non-crystalline GeSiTe (atomic ratio Ge:Si:Te = 36:27:37)
functional: r²SCAN with HSE06's shift
remark: a learned potential made the glass; this method failed a lab check: Tauc gap, between like materials
calculated optical band gap (Tauc): 0.616 eV

La$_4$P$_2$Te (space group R-3m, no. 166)
functional: r²SCAN+rVV10
density: 5.54 g/cm3

Tc$_3$Se$_4$Cl (space group P-1, no. 2)
functional: r²SCAN+rVV10
shortest Tc–Cl bond length: 2.36 angstrom
shortest Tc–Se bond length: 2.48 angstrom

PtTe2 (space group P-3m1), -0.8% biaxial strain in the (0001) plane
functional: GGA-PBEsol
remark: doubtful: it relaxed to a cell whose proportions differ from the given one's by over 8%
frequency of the lowest Γ-point optical mode (negative values denote imaginary frequencies): 107.2 cm^-1

pre-perovskite lead titanate (space group I4/m, no. 87)
functional: HSE
calculated band gap: 3.51 eV

MgPd$_6$Sb (space group P4/mmm, no. 123)
functional: r²SCAN
palladium 4d occupation number per atom: 9.4
barycentre of the filled part of the Pd 4d band referenced to the Fermi energy: -2.63 eV
antimony 5s occupation number per atom: 1.6
barycentre of the filled part of the Sb 5s band referenced to the Fermi energy: -9.70 eV
antimony 5p occupation number per atom: 3.0
barycentre of the filled part of the Sb 5p band referenced to the Fermi energy: -4.91 eV

Li$_7$NbO$_6$ (space group R3, no. 146), Nb-on-Li antisite, Wyckoff position 3a (0, 0, 0)
functional: r²SCAN with HSE06 band edges
remark: The perfect crystal gains by a distortion that a defect or a carrier set off in another calculation, so it is probably unstable at 0 K, and these numbers are for the undistorted form
number of unpaired electrons per defect of charge +4: 0.00
number of unpaired electrons per defect of charge +3: 1
number of unpaired electrons per defect of charge +2: 0.00
number of unpaired electrons per defect of charge +1: 1
number of unpaired electrons per defect of charge 0: 0.00
number of unpaired electrons per defect of charge -1: 1

AgAuF4 (space group I4/mcm)
functional: r²SCAN
frequency of the strongest Raman-active phonon: 516 cm^-1
area fraction of the most intense Raman line in per cent: 51
scattering efficiency of the most intense Raman band: 18000 ×10⁻⁹ per cm per sr
sum of the scattering efficiencies of all Raman lines: 34000 ×10⁻⁹ per cm per sr
average ion-clamped dielectric constant: 4.06

TaSe$_3$ (tantalum triselenide) (space group P2$_1$/m, no. 11)
functional: r²SCAN+rVV10
K$_0$: 46 GPa

molybdomenite (lead selenite)
functional: r²SCAN+rVV10
net magnetization: 0.00 μB per atom

LaYMgIn (space group F-43m)
functional: r²SCAN
elastic constant C$_{11}$: 65.3 GPa
elastic constant C$_{12}$: 40.9 GPa
elastic constant C$_{44}$: 49.5 GPa

BaCaTe$_2$ (space group R-3m, no. 166)
functional: r²SCAN+rVV10
band-gap shift per unit pressure: -67.3 meV/GPa
calculated V(dE_g/dV): 2.46 eV
calculated derivative of the smallest direct gap with respect to ln V: 1.80 eV
bulk modulus under hydrostatic loading: 36.6 GPa

Sc$_3$Ni$_8$Ga$_4$ (space group Fm-3m, no. 225)
functional: r²SCAN
average Bader volume per Sc atom: 10.5 Å³
average Bader volume per Ni atom: 13.6 Å³
average Bader volume per Ga atom: 15.0 Å³

C$_{14}$H$_{36}$Cd$_2$Cl$_8$N$_6$ (space group P-1, no. 2)
functional: r²SCAN with spin–orbit coupling
r2SCAN E$_g$ w/ SOC: 4.05 eV

RhAsSe (space group Pna2$_1$, no. 33)
functional: r²SCAN+rVV10
ΔE$_f$: -0.67 eV per atom

MgCdZn$_2$S$_4$ (space group I-42m, no. 121), temp. 300 K
functional: r²SCAN
κ$_{ph}$ ∥ a: 11 W/m-K
κ$_{lat}$ (b axis): 11 W/m-K
κ$_{lat}$ (c axis): 10 W/m-K